Simulation summary

Ruddlesden-Popper Ca2MnO4 (I41/acd, no. 142); r2SCAN+U; conventional cell volume (Z = 8): 645.1 Å³
tetragonal TeO2 (P-421m, no. 113); rev-vdW-DF2; unit cell volume: 100.5 Å³; number of atoms in the cell: 6
tetragonal TaVSi2AsP (P4mm, no. 99); r2SCAN meta-GGA; cell volume (6 atoms): 88.17 Å³; volume per atom: 14.69 Å³
cubic AuGa2 (Fm-3m, no. 225); r2SCAN meta-GGA; cell volume (Z = 4): 226.9 Å³
monoclinic Rh2Cu3 (C2/m, no. 12); PET-OMat-S (machine-learned potential); cell volume V (10 atoms): 129.4 Å³
Zr2SSe2Te (Cm); r2SCAN+D3(BJ); volume of the conventional unit cell: 320.0 Å³; number of formula units Z: 2
tetragonal Ni2CuIn4 (I4/mmm, no. 139); DFT-LDA; cell volume V: 232.5 Å³; number of atoms in the cell: 14
monoclinic Cd3HgZn2Se6 (Cm, no. 8); r2SCAN meta-GGA; volume of the unit cell: 644.8 Å³; number of atoms in the cell: 24
In6As5Sb (P3m1); DFT-LDA; volume of the unit cell (12 atoms): 344.0 Å³
cubic MgYIr4 (F-43m, no. 216); mBEEF; unit cell volume: 397.9 Å³; number of formula units Z: 4; volume per atom: 16.58 Å³
KAlO2 (Pna21); r2SCAN meta-GGA; conventional cell volume: 232.3 Å³; number of formula units Z: 4
monoclinic Ag4Zn2TiGeTe8 (C2, no. 5); SevenNet-0 (machine-learned potential); volume of the unit cell: 1015 Å³; number of atoms in the cell: 32; volume per atom: 31.71 Å³